DFT results

LDA predicts that CuPtBa2Sb2 (space group P-6m2) (+3% equibiaxial strain in (0001), other strain components zero) has a density of states within about 0.2 eV of the Fermi level of 0.539 states/eV per atom.

r²SCAN predicts that Ti2N on 4H-SiC(000-1) has an interface energy of 1.94 J/m².

r²SCAN predicts that GaTi5As2 (space group I4/mcm) has a colour CIELAB (L*) of 75, a colour CIELAB (a*) of 1, a colour CIELAB (b*) of 6 and a colour CIELAB (C*) of 6.

HSE gives Pd2Rh2SbAs (space group P4mm) (+1% strain applied along the [110] axis) a calculated band gap of 0.00 eV.

r2SCAN's bands fitted to HSE06's (with spin-orbit coupling) gives Mg3ZnS4 (space group P-43m) a band gap of the bands used, in HSE06 with spin-orbit coupling of 4.11 eV.

r2SCAN+rVV10 gives tetragonal MnIr(101) on rhombohedral MgCN2(01-12) a shortest distance across of 2.24 Å and an interface dipole of 1.35 eV.

r²SCAN predicts that Ga4IrRu2Sr (space group R-3m) has a quadrupole coupling size (Ru) of 11.6 MHz and a highest NQR line (Ru) of 3.49 MHz.

r2SCAN+SOC gives W3Te2Se4 (space group P-6m2) a r2SCAN gap with the coupling of 0.55 eV.

r2SCAN+SOC gives Na2MnS3 (space group C2/m) a magnetic anisotropy energy of 0.012 meV per magnetic atom.

r²SCAN gives LaIrGeN (space group P4/nmm) a states at the Fermi level of 0.27 per eV per atom.

r²SCAN gives AlGa5Sr2Ba2O12Te (space group C2) a density of 4.19 g/cm³, an energy above competing phases of 39 meV/atom and a cohesive energy of 5.22 eV/atom.

r2SCAN+U gives VSnSbO6 (space group P42nm) a hole mass (in the ab plane) of 7.2 m_e.

HSE06+SOC predicts that holes in SnTe (space group R3m) has a Seebeck coefficient at 900 K (doping 1e+19 per cm³) of 191 μV/K, a Seebeck coefficient at 900 K (doping 1e+20 per cm³) of 205 μV/K and a Seebeck coefficient at 900 K (doping 1e+21 per cm³) of 96 μV/K.

r2SCAN with the coupling to phonons gives Tc5Si3 (space group P4/mmm) (spin-orbit: if heavy) a Sommerfeld coefficient γ in r2SCAN, with any correction for spin-orbit coupling of 11.94 mJ/(mol K²).

r2SCAN+D3(BJ)-ATM gives Al2CuPt3 (space group P3m1) (+1.2% isotropic strain within the (0001) plane) a density of states within about 0.2 eV of the Fermi level of 0.453 states/eV per atom, an energy relative to the unstrained cell of 3.560 meV/atom and a mean in-plane stress, positive in tension of 3.194 GPa.

r2SCAN+rVV10 predicts that InAsTe3 (space group R3m) has a density of 5.84 g/cm³, an energy above competing phases of 62 meV/atom and a cohesive energy of 2.80 eV/atom.

r²SCAN predicts that Be2SrNa2F8 (space group R-3m) has an energy above hull of 16 meV/atom, a cohesive energy of 4.98 eV/atom and a density of 3.41 g/cm³.

r2SCAN+rVV10 predicts that P63/mmc WS2(0001) on I41/amd ScVO4(101) has a work of separation of 0.39 J/m², a shortest distance across of 2.96 Å and an interface dipole of -0.16 eV.

r2SCAN+rVV10 gives B2 thallous chloride a mean Bader basin volume (Tl) of 27.3 Å³ and a mean Bader basin volume (Cl) of 27.3 Å³.

r²SCAN predicts that a-SiO2-Y2O3 (molar ratio 91.3:8.7) (remark: a learned potential made the glass) has a formation energy of -3.033 eV/atom.

r2SCAN+rVV10 gives TlSO2Br (space group Pmmn) a formation energy of -1.02 eV/atom.

r²SCAN predicts that InNb2Ta (space group P4/mmm) has a field gradient Vzz (Ta) of 19.6 ×10²¹ V/m², a field gradient's asymmetry (Ta) of 0.00, a quadrupole coupling size (Ta) of 1501 MHz, a highest NQR line (Ta) of 322 MHz, a field gradient Vzz (Nb) of -1.49 ×10²¹ V/m² and a field gradient's asymmetry (Nb) of 0.00.

r2SCAN+rVV10 with HSE06 band edges predicts that tetragonal YPO4(100)/trigonal CaMg2N2(0001) has a valence offset (film less substrate) of -3.36 eV and a conduction offset (film less substrate) of 1.21 eV.

LDA gives Cd2Sn2As2BiSb (space group C2) a volume of 31.1 Å³/atom.